{"formula": "MgPd2F8", "sg": "C2/m", "xc": "r2SCAN shifted to the HSE06 gap", "RI (589 nm, ⊥ bc plane)": 1.82, "refractive index along the b axis at 589 nm": 1.84, "refractive index for 589 nm light polarised parallel to the c-axis": 2.55}
{"formula": "NiSi3P4", "sg": "I-42m", "xc": "r2SCAN shifted to the HSE06 gap", "n_o(589 nm)": 4.51, "refractive index for 589 nm light polarised parallel to the c-axis": 4.86}